Computed values

Compound & Symmetry & Case & Method & Remark & Result \\
\hline
a-Ta-Hf-La-O (cation ratio Ta:Hf:La = 75:19:6) & - & - & r2SCAN+rVV10 & a learned potential made the glass & gravimetric density 7.706 g cm⁻³; Young's modulus of elasticity 86.562 GPa; average cation coordination number 5.775; bond length (mean) 2.028 angstrom; formation energy -3.186 eV per atom \\
YbBi$_{2}$O$_{4}$I & P4/mmm, No. 123 & N substituting for O, 1 of 16 replaced & r2SCAN meta-GGA & doubtful: two programs disagree under PBEsol & energy of substitution 4.8 eV \\
CuInSb & I4mm & - & TASK & - & DOS near E$_{F}$ (about ±0.2 eV) 0.350 states/eV per atom; ⟨v$_{F}$⟩ 10.54 10⁵ m/s \\
CaMgZn2Al & I-4m2 & +1.5% biaxial strain in the (001) plane & r2SCAN meta-GGA & - & strain component in the direction normal to (001) -1.471 % \\
Fd-3m Ti2C(110) on Fm-3m Cs2ZrCl6(110) & - & - & r2SCAN+rVV10 & - & minimum interfacial distance 2.13 angstrom \\
BaBiO$_{2}$I & Cmcm, No. 63 & - & r2SCAN meta-GGA & - & ion-clamped dielectric constant 4.36; ionic permittivity 7.59; refractive index n 2.09; birefringence 0.152; electronic zero-frequency reflectivity R(0) 0.124; clamped-ion polarisability 16.1 Å³ per formula unit \\
Cd$_{4}$Se$_{2}$STe & P1, No. 1 & P1-ordered, unlike-pair fraction 60% & HSE06@PBE & - & calculated bandgap 1.2 eV \\
In$_{7}$AlP$_{8}$ & F$\bar{4}$3m, No. 216 & calculated at 600 K & r2SCAN+rVV10 & - & median heat-carrier MFP 190 nm; median speed of heat-carrying phonons 2.3 km s⁻¹; thermal-conductivity-weighted median phonon lifetime 72 ps \\